Simulation summary

formula  space group  functional  result
Ir6NiRu  Cmmm, orthorhombic  DFT-PBEsol  unit-cell volume (16 atoms) 217.5 Å³; volume per atom 13.59 Å³
Cu2OCl2  Fddd, orthorhombic  r2SCAN+U  unit cell volume (Z = 8) 705.6 Å³
NbMoS4  Pmmn, orthorhombic  rev-vdW-DF2  unit cell volume 223.5 Å³; number of atoms in the cell 12
tungsten digermanide (WGe2)  Fddd, orthorhombic  optB88-vdW  unit cell volume (24 atoms) 373.7 Å³
B20 cobalt monosilicide  -  PET-OMat-S (machine-learned potential)  unit cell volume (8 atoms) 86.88 Å³
CsCl-type ruthenium aluminide  -  DFT-PBEsol  unit-cell volume (2 atoms) 26.36 Å³
zinc metagermanate (ZnGeO3)  P-1, triclinic  DFT-r2SCAN  volume of the conventional unit cell 136.5 Å³; number of atoms in the cell 10
SrMg2 Laves phase  -  DFT-PBE  unit cell volume 376.1 Å³; number of atoms in the cell 12
LaInZnTeSe2  Pm, monoclinic  DFT-PBEsol  unit cell volume (Z = 2) 363.3 Å³
ordered Hf0.5Zr0.5SSe  P2_1/m, monoclinic  r2SCAN+D3(BJ)  conventional cell volume (12 atoms) 289.7 Å³
Na2PtC6N6  P-31m, trigonal  r2SCAN-L  conventional cell volume 248.5 Å³; number of formula units Z 1
SmCo2Si2  I4/mmm  DFT-r2SCAN  unit-cell volume 149.0 Å³; number of formula units Z 2